Simulation summary

Q: What does r2SCAN+U give for Pt2FeKO6 [P-31m] (temperature: 300) (remark: without scattering by spins)?
A: The lattice thermal conductivity in its best direction at 300 K by the Boltzmann equation in r2SCAN+U is 8.41 W/(m K), the mean lattice thermal conductivity with one isotope of each element at 300 K by the Boltzmann equation in r2SCAN+U is 5.97 W/(m K), the lattice thermal conductivity along a at 300 K by the Boltzmann equation in r2SCAN+U is 8.41 W/(m K), the lattice thermal conductivity along b at 300 K by the Boltzmann equation in r2SCAN+U is 8.41 W/(m K) and the lattice thermal conductivity along c at 300 K by the Boltzmann equation in r2SCAN+U is 0.99 W/(m K).

Task: estimate the DFT-r2SCAN result for La2AuZn4Al3 [P-4m2].
Answer: mean Bader basin volume (La) 23.0 Å³, mean Bader basin volume (Au) 25.9 Å³, mean Bader basin volume (Zn) 20.9 Å³ and mean Bader basin volume (Al) 15.0 Å³

Task: estimate the OFR2 result for ordered In0.1Ga0.1Al0.8As0.4Sb0.6 [Pm].
Answer: onset of strong absorption (10 per μm) 2.084 eV, reflectance at 589 nm 38.10 %, refractive index at 589 nm 4.164, extinction coefficient at 589 nm 0.492, refractive index at 193 nm 0.897 and extinction coefficient at 193 nm 2.289

Task: estimate the DFT-r2SCAN result for Ag2Au8Al3 [Cmmm].
Answer: interband ε2 (0.5 eV) 104, interband ε2 (0.75 eV) 58, interband ε2 (1 eV) 38, interband ε2 (1.25 eV) 27, interband ε2 (1.5 eV) 22 and interband ε2 (2 eV) 9.4